Computed values

NaZn5 [P6/mmm] by DFT (r2SCAN) -> optical absorption per unit volume of a small spherical particle in water between 400 and 700 nm 15 μm²/μm³, optical absorption per unit volume of a small spherical particle in water between 700 and 1350 nm 2.2 μm²/μm³
C12H8BrCuN2 [P-1] by r²SCAN+rVV10 -> second-order elastic constant C45 -0.6 GPa, second-order elastic constant C46 -2.2 GPa, second-order elastic constant C56 -2.1 GPa
Ag2CdCl6 [P21/c] by r²SCAN+rVV10 -> computed minimum direct band gap 0.32 eV
Ca2AgSn [P4/mmm] by DFT (r2SCAN) -> free-carrier plasma frequency 3.82 eV, Fermi velocity v_F (rms) 5.98 ×10⁵ m/s, bulk resistivity × electron mean free path 23.0 ×10⁻¹⁶ Ω m², smallest intraband plasma frequency 2.72 eV, ω_p,max 5.39 eV, best-axis ρλ 14.0 ×10⁻¹⁶ Ω m²
SbAsO4 [C2/c] by DFT (r2SCAN) -> electron effective mass along c 0.48 m₀, m_e* along b 0.89 m₀, m_e* (⊥ bc) 5.0 m₀
Na2PtF6 [P321] by DFT (r2SCAN) -> mean phonon frequency ⟨ω⟩ for Na atoms 195 cm^-1, mean phonon frequency ⟨ω⟩ for Pt atoms 188 cm^-1, mean phonon frequency ⟨ω⟩ for F atoms 317 cm^-1
Ba2ZnSe3(001) [Pnma], top layer Zn, then Se, from the bulk band edges by r²SCAN+rVV10 -> surface electron affinity 3.38 eV
LaAu2Si2 [I4/mmm] by DFT (r2SCAN) -> Drude plasma energy 4.9 eV, Fermi-surface rms of the electron group velocity 0.83 ×10⁶ m/s, total density of states at E_F (spin up + spin down) 0.26 per eV per atom, electron-phonon interaction constant λ_el-ph 0.35, transport EPC parameter 0.37, phonon energy at 50% of the integrated transport EPC strength λ_tr 8.9 meV
amorphous Ta0.5Hf0.28Al0.22O2.14 by r²SCAN+rVV10 (remark: a learned potential made the glass; this method failed its lab check; its conductivities tend to be low) -> κ_AF at 300 K 0.754 W/m·K, heat diffusivity at 300 K 0.321 mm²/s
C10H18O2 [P21] by r²SCAN+rVV10 -> m_e* along b 4.7 m₀, electron effective mass in a direction tilted 6 degrees from the c axis 10 m₀
chalcopyrite AgGaTe2 by r²SCAN+rVV10 -> temperature derivative of thermal pressure in the a direction at 300 K 1.2 MPa/K, b-axis thermal pressure coefficient at 300 K 1.2 MPa/K, c-axis thermal pressure coefficient at 300 K 0.90 MPa/K
RbBi2CuBr8 [P-1] by r²SCAN+rVV10 -> principal EFG component V_zz at the Rb site 4.44 ×10²¹ V/m², rubidium electric field gradient (EFG) asymmetry parameter 0.26, absolute value of eQV_zz/h at the rubidium nucleus 14.3 MHz, highest pure quadrupole resonance frequency of rubidium 7.24 MHz, principal EFG component V_zz at the Bi site -30.5 ×10²¹ V/m², bismuth electric field gradient (EFG) asymmetry parameter 0.17
lammerite (Cu3(AsO4)2) [P21/c] by DFT (r2SCAN) -> magnetic moment 0.00 μB per atom
Cd4SnTe5 [I4/mmm], in the unit cell of Ca4SnTe5 by DFT (r2SCAN) -> wavenumber of the lowest-lying optical phonon at the Brillouin zone centre (negative if imaginary) -43.32 cm^-1
Mn4AuS8 [F-43m] by DFT (r2SCAN) -> DOS at the Fermi level 0.35 per eV per atom
Sc6Cu2Ga [Immm] by DFT (r2SCAN) -> modulus of rigidity (G) 36 GPa, E 92 GPa
Ca5LaAu6 [Cmmm] by DFT (r2SCAN) -> reflectance dip wavelength 490 nm, dip reflectivity R_dip 21 %
CoNbTe5 [Cmcm] by r²SCAN+rVV10 -> per-atom electron population of the occupied Co(3d) states 8.0, E_F-referenced center of mass of the occupied Co 3d partial DOS -1.46 eV, per-atom electron population of the occupied Nb(4d) states 4.3, E_F-referenced center of mass of the occupied Nb 4d partial DOS -2.53 eV, per-atom electron population of the occupied Te(5s) states 1.8, E_F-referenced center of mass of the occupied Te 5s partial DOS -11.28 eV
Co2AlSi2 (11-20) (P-3m1) on RbN3 (001) (I4/mcm) by r²SCAN+rVV10 -> d_min (film–substrate) 1.71 Å, interface dipole potential step ΔV 0.69 eV
Sr3V1.25Ti0.75O7 [I4/mmm], disordered solid solution by r²SCAN+U -> average magnitude of the local V spin moment (atomic spheres) 0.75 μ_B
corundum Al2O3, O vacancy (V_{O}) diffusion, q = +2 by DFT (r2SCAN) (remark: not checked against measurements) -> migration energy for a single jump over the third-shortest distance (2.73 Å) 1.97 eV
Sc4Se5S [Pm] by PET-MAD-S 1.6 (machine-learned potential) -> formation energy -1.99 eV/atom
filled skutterudite LaFe4Sb12 by optB86b-vdW -> magnetic moment 0.06 μB per atom
Mn2GeWO6 [P1] by r²SCAN+U -> max. atomic moment 4.17 μ_B, volume magnetization μ_0M 0.00 T, magnetic energy difference ΔE = E_other − E_FM (lowest-energy other order) -59 meV per magnetic atom